Simulation summary

At the r2SCAN+rVV10 level, CeTl$_3$Cl$_7$ [#8] shows a formation energy of -1.7 eV/atom.